Task: estimate the PET-OMat-S (machine-learned potential) result for As1 Cs1 Na2 in Fm-3m.
Answer: unit-cell volume 474.9 Å³ and number of formula units Z 4

Q: What does r2SCAN meta-GGA give for Cs2AgTaTe4 in Fddd?
A: The unit-cell volume (64 atoms) is 2714 Å³.

Task: estimate the r2SCAN meta-GGA result for Al1 N1 Ti2 in R3m.
Answer: unit-cell volume (hexagonal axes, 12 atoms) 156.9 Å³ and volume per atom 13.07 Å³

Task: estimate the r2SCAN meta-GGA result for Ba3 Mg1 O4 in Pmmm.
Answer: unit-cell volume (Z = 1) 148.0 Å³

Task: estimate the GFN1-xTB (tight binding) result for Ge3 Si5 in P-43m.
Answer: unit-cell volume 182.7 Å³ and number of formula units Z 1

Q: What does LAK give for rhombohedral In<sub>2</sub>O<sub>3</sub>?
A: The unit-cell volume (hexagonal axes) is 394.4 Å³ and the number of formula units Z is 6.

Q: What does AM05 give for hcp Y in P63/mmc?
A: The unit-cell volume (2 atoms) is 63.25 Å³.

Task: estimate the PET-OMat-S (machine-learned potential) result for Co4GeSi3 in Pm.
Answer: unit-cell volume 96.96 Å³ and number of formula units Z 1

Q: What does DFT (PBEsol) give for Al2 Au1 Ca1 in Cmcm?
A: The unit-cell volume is 314.4 Å³ and the number of formula units Z is 4.

Q: What does r2SCAN+rVV10 give for Hg1 Mo2 Te4 in P-6m2?
A: The unit-cell volume (Z = 2) is 368.9 Å³.

Q: What does GFN1-xTB (tight binding) give for Si in C2/m?
A: The unit-cell volume (16 atoms) is 365.6 Å³.

Q: What does r2SCAN meta-GGA give for Cs2 F6 S1 in P-3m1?
A: The unit-cell volume (Z = 1) is 166.0 Å³.